{"formula": "amorphous 60.4SiO2-18.3Ta2O5-21.3HfO2 (mol%)", "xc": "r2SCAN+rVV10", "remark": "a learned potential made the glass", "Cahill-Pohl minimum thermal conductivity at 300 K [W/(m K)]": 0.78, "Cahill-Pohl minimum thermal conductivity at high temperature [W/(m K)]": 0.84, "longitudinal speed of sound [km/s]": 4.16, "transverse speed of sound [km/s]": 2.44}
{"formula": "schneiderhöhnite (Fe4As5O13)", "xc": "r2SCAN+U shifted to the HSE06 gap", "refractive index at long wavelengths": 2.11, "electronic permittivity": 4.44, "refractive index at 589 nm": 2.23, "birefringence at long wavelengths": 0.072, "birefringence at 589 nm": 0.069, "onset of direct absorption at 1 per μm [eV]": 1.65}
{"formula": "(101)-oriented NiSi contact on (111)-oriented silicon, with germanium substituted for silicon at the interface", "case": "1.95×10¹⁴ per cm²", "xc": "DFT-r2SCAN", "remark": "an idealized interface; this method failed its lab check", "electron barrier [eV]": 0.39, "hole barrier [eV]": 0.39}
{"formula": "Cu1 In1 S1 Se1", "sg": "#24", "xc": "DFT-r2SCAN", "rms displacement along one axis at 0 K (Cu) [Å]": 0.055, "rms displacement along one axis at 0 K (In) [Å]": 0.041, "rms displacement along one axis at 0 K (Se) [Å]": 0.043, "rms displacement along one axis at 0 K (S) [Å]": 0.051}
{"formula": "Pt3 S5 Se1", "sg": "#146", "xc": "HISS", "calculated smallest direct gap [eV]": 1.900}
{"formula": "Mn2SnTe4", "sg": "Pnma", "xc": "r2SCAN+rVV10", "magnetisation [T]": 0.00, "spin polarisation at Fermi level [%]": -37}
{"formula": "Pt5 Rh1 V2", "sg": "#38", "xc": "DFT-r2SCAN", "mean Bader basin volume (V) [Å³]": 9.0, "mean Bader basin volume (Rh) [Å³]": 14.7, "mean Bader basin volume (Pt) [Å³]": 16.7}
{"formula": "delafossite copper(I) gallium oxide", "sg": "#166", "xc": "AFQMC on cohesion (against r2SCAN)", "correction by AFQMC to the cohesive energy [eV per atom]": -0.01}